Simulation summary

optB88-vdW gives wurtzite zinc telluride in P63mc a volume of the conventional unit cell (Z = 2) of 119.9 Å³.

DFT (r2SCAN) gives rocksalt lithium chloride a unit cell volume of 133.0 Å³ and a number of atoms in the cell of 8.